| formula | symmetry | method | result |
|---|---|---|---|
| LaB₆ (lanthanum boride) | Pm-3m | DFT-PBE | unit cell volume (7 atoms) 71.75 Å³ |
| cubic ZrMnF₆ | - | PET-OMat-S (machine-learned potential) | unit cell volume (32 atoms) 576.6 Å³ |
| GaInB₄As₆ | Cm | DFT-r2SCAN | unit cell volume 409.2 Å³; number of formula units Z 2; volume per atom 17.05 Å³ |
| Li₄CuBeGe₂ (lithium copper beryllium germanide) | P-6m2 | DFT-r2SCAN | unit cell volume (Z = 1) 118.8 Å³; volume per atom 14.85 Å³ |
| intermetallic CaAuLi | Imm2 | DFT-HSE06 | unit cell volume (12 atoms) 269.6 Å³ |
| Mg₂W₃O₈ (magnesium tungsten oxide) | P2₁3 | DFT-r2SCAN | unit cell volume (Z = 4) 614.1 Å³ |
| CdHg₂Te₃ (cadmium mercury telluride) | P3m1 | SevenNet-0+D3(BJ) (machine-learned potential) | unit cell volume 210.5 Å³; number of formula units Z 1 |
| GaSc₄SeS₂ | P2/m | DFT-r2SCAN | unit cell volume (Z = 1) 153.7 Å³ |
| intermetallic Ca₄Mg₃Cd | Im-3m | PET-OMat-S (machine-learned potential) | unit cell volume (16 atoms) 487.1 Å³; volume per atom 30.44 Å³ |
| Ca4MgB3N6 | Im-3m | DFT-r2SCAN | unit cell volume (Z = 2) 359.5 Å³ |
| Ta3W3Mo2 | Immm | DFT-PBEsol | unit cell volume 259.3 Å³; number of formula units Z 2 |
| YSc₂InN₄ (yttrium scandium indium nitride) | Pmm2 | DFT-PBEsol | unit cell volume 98.43 Å³; number of atoms in the cell 8 |